DFT results

We ran LDA on cubic perovskite RbMgF3 (Pm-3m) and found that its unit cell volume is 63.10 Å³, its number of formula units Z is 1 and its volume per atom is 12.62 Å³.